When Pt2Cu [Pnma] is calculated with r2SCAN meta-GGA, the formation energy is -0.1 eV atom⁻¹.
We ran r2SCAN meta-GGA on γ-UO₃ [I4₁/amd, tetragonal] and found that its formation energy is -3.2 eV atom⁻¹. In the lab, UO3 (γ) shows a formation enthalpy of -1223.8 kJ/mol (298.15 K).